DFT results

Crystal & Symmetry & Method & Conventional cell volume (hexagonal axes, 24 atoms) [Å³] & Volume per atom [Å³] \\
\hline
ordered HgSe$_{0.75}$Te$_{0.25}$ & R3m, #160 & Stillinger-Weber (force field) & 707.1 & 29.46 \\